Simulation summary

- HfTiRh (space group P4/nmm): r2SCAN meta-GGA distance to the convex hull 22 meV per atom, atomization energy per atom 6.13 eV/atom, total DOS at the Fermi energy 0.54 per eV per atom, band value of the electronic specific heat coefficient 3.81 mJ/(mol K²), theoretical density 10.78 g/cm^3, formation energy with SOC -0.634 eV/atom
- wurtzite BeTe (space group P6_3mc): r2SCAN meta-GGA phonon contribution to the entropy (T = 50 K) 6.0 J/(mol K), phonon contribution to the entropy (T = 100 K) 17.8 J/(mol K), phonon contribution to the entropy (T = 200 K) 37.4 J/(mol K), phonon contribution to the entropy (T = 298 K) 52.6 J/(mol K), phonon contribution to the entropy (T = 600 K) 84.0 J/(mol K), phonon contribution to the entropy (T = 1000 K) 108.8 J/(mol K)
- WRu3Ge4 (space group R3): PBEsol+DMFT electronic specific heat coefficient Cel/T 15.088 mJ/(mol K²)
- TaMn2Pt9 (space group P4/mmm): r2SCAN meta-GGA distance to the convex hull 16 meV per atom, atomization energy per atom 6.08 eV/atom, total DOS at the Fermi energy 0.71 per eV per atom, band value of the electronic specific heat coefficient 20.0 mJ/(mol K²), theoretical density 18.61 g/cm^3, formation energy with SOC -0.597 eV/atom
- Ti6AlSi (space group P-6m2): r2SCAN meta-GGA distance to the convex hull 34 meV per atom, atomization energy per atom 4.93 eV/atom, total DOS at the Fermi energy 0.61 per eV per atom, band value of the electronic specific heat coefficient 11.60 mJ/(mol K²), theoretical density 4.44 g/cm^3
- TaO(PO4) (space group P4/n): r2SCAN meta-GGA phonon contribution to the entropy (T = 50 K) 6.3 J/(mol K), phonon contribution to the entropy (T = 100 K) 26.6 J/(mol K), phonon contribution to the entropy (T = 200 K) 72.1 J/(mol K), phonon contribution to the entropy (T = 298 K) 112.7 J/(mol K), phonon contribution to the entropy (T = 600 K) 206.5 J/(mol K), phonon contribution to the entropy (T = 1000 K) 287.0 J/(mol K)
- NiNb2S4Se2 (space group C2/m): PBEsol+DMFT electronic specific heat coefficient Cel/T 4.536 mJ/(mol K²)
- YMgIn (space group P63/mmc): r2SCAN meta-GGA distance to the convex hull 63 meV per atom, atomization energy per atom 3.20 eV/atom, total DOS at the Fermi energy 0.18 per eV per atom, band value of the electronic specific heat coefficient 1.29 mJ/(mol K²), theoretical density 5.05 g/cm^3